Formula & Space group & System & Theory & Remark & Result \\
\hline
AgPt$_5$ & No. 65 & - & DFT-r2SCAN & - & bulk modulus 237 GPa \\
Bi$_2$CuPt$_7$Sb$_2$ & No. 139 & - & DFT-r2SCAN & - & resistivity times mean free path along worst axis 26.7 ×10⁻¹⁶ Ω m² \\
GaBaN & No. 51 & - & r2SCAN+rVV10 & - & mean Bader basin volume (Ba) 27.1 Å³; mean Bader basin volume (Ga) 25.4 Å³; mean Bader basin volume (N) 15.3 Å³ \\
AlZnBa & No. 187 & - & DFT-r2SCAN & - & colour CIELAB (L*) 75; colour CIELAB (a*) 10; colour CIELAB (b*) 8; colour CIELAB (C*) 13 \\
CsClO$_3$ & No. 160 & - & DFT-r2SCAN & - & isochoric specific heat at 298 K 0.434 J/(g K) \\
SnAuBa$_2$ & No. 123 & - & DFT-r2SCAN & metallic, and in good metals electrons carry most of the heat & bulk over shear modulus 1.90; longitudinal sound speed 2.78 km/s; transverse sound speed 1.54 km/s; mean sound speed 1.72 km/s; Debye temperature 157 K; minimum lattice thermal conductivity 0.31 W/(m K) \\
PdSb$_2$ & No. 205 & conduction electrons & r2SCAN+SOC & The undoped crystal's own electrons and holes change the coefficient by 10 μV/K or more up to 10²¹ per cm³ at 300 K, up to 10²¹ at 600 K and up to 10²¹ at 900 K, and the second set's often at heavier doping and lower temperature too. Those values, of which some even have their sign reversed, hang on the overlap, and on giving electrons and holes the same relaxation time. HSE06 gives these bands no gap & Seebeck coefficient at 300 K (doping 1e+18 per cm³) 21 μV/K; Seebeck coefficient at 300 K (doping 1e+19 per cm³) 21 μV/K; Seebeck coefficient at 300 K (doping 1e+20 per cm³) 21 μV/K; Seebeck coefficient at 300 K (doping 1e+21 per cm³) 8 μV/K \\
LuCuCdZnTe4 & R3m & - & r2SCAN+rVV10 & - & shear modulus 21 GPa; Young's modulus 56 GPa \\
InMoO4 & P21/c & - & r2SCAN+U & - & rms displacement along one axis at 298 K (In) 0.069 Å; rms displacement along one axis at 298 K (Mo) 0.059 Å; rms displacement along one axis at 298 K (O) 0.079 Å \\
SrSc$_2$Se$_4$O$_{12}$ & No. 2 & point defect Sm$_\text{Sr}$ & r2SCAN with HSE06 band edges & - & zero phonon line (hole capture at charge -1) 2.89 eV; relaxation energy (hole capture at charge -1) 1.25 eV; mean phonon energy (hole capture at charge -1) 57 meV; lower bound on the Huang Rhys factor (hole capture at charge -1) 22.1; classical barrier to nonradiative capture (hole capture at charge -1) 0.54 eV; emission peak if radiative (hole capture at charge -1) 1.64 eV \\
MgNiAl4 & Pmma & - & DFT-r2SCAN & - & quadrupole coupling size (Ni) 3.18 MHz; highest NQR line (Ni) 1.59 MHz \\
Heusler GaVNi$_2$ & - & - & DFT-r2SCAN & - & nearest neighbours (Ni–Ga) 2.49 Å; nearest neighbours (Ni–V) 2.49 Å \\